DFT-PBEsol predicts that NiAs-type BiNi has a unit-cell volume of 75.25 Å³ and a number of formula units Z of 2.
rVV10 gives double perovskite Cs₂TlAgBr₆ a cell volume V of 1412 Å³ and a number of formula units Z of 4.
SG4 gives BaZn4GeSi2 (P4/mmm) a cell volume (Z = 1) of 149.9 Å³.
PET-OMAD-S (machine-learned potential) gives ZrW2TiC4 (C2/m) a volume of the conventional unit cell of 171.0 Å³ and a number of formula units Z of 2.
vdW-DF-C09 gives ZrV₃C₄ (Pmm2) a conventional cell volume of 98.36 Å³ and a number of atoms in the cell of 8.
DFT-HSE06 gives Sr₂Sc₂O₅ (P4/mmm) a cell volume V (Z = 1) of 130.5 Å³.
DFT-r2SCAN gives Zr₃Rh₄As₄ (Pm) a unit-cell volume (Z = 1) of 192.8 Å³.
DFT-HSE06 predicts that HfV₂O₆ (C2/m) has a unit cell volume (Z = 2) of 245.5 Å³.
PET-OMAD-S (machine-learned potential) predicts that Cd₇S₂Se₃Te₂ (R3m) has a conventional cell volume (hexagonal axes) of 1208 Å³ and a number of atoms in the cell of 42.
DFT-r2SCAN predicts that La₄Mg₃Al (Im3̄m) has a unit-cell volume (16 atoms) of 484.6 Å³.
r2SCAN+D3(BJ) predicts that PbS₂ (P6₃mc) has a cell volume V (6 atoms) of 145.4 Å³.
r2SCAN+D3(BJ) gives Si₂CGe (I4̄2d) a unit cell volume (Z = 4) of 236.4 Å³.